Simulation summary

r2SCAN+U run on Nb2CeRb2O7 (Cmcm, no. 63) finished: energy above the convex hull = 0.0 meV per atom, density of states at the Fermi level = 0.12 per eV per atom, bare Sommerfeld coefficient = 3.4 mJ/(mol K²), D_calc = 5.58 g/cm^3
r2SCAN+rVV10 run on BiSn2Sc6Te3 (C2/m, no. 12) finished: energy above the convex hull = 27 meV per atom, cohesive energy per atom = 4.59 eV atom⁻¹, density of states at the Fermi level = 0.25 per eV per atom, bare Sommerfeld coefficient = 7.2 mJ/(mol K²), D_calc = 5.93 g/cm^3, formation energy E_f calculated with spin–orbit coupling (SOC) = -1.060 eV atom⁻¹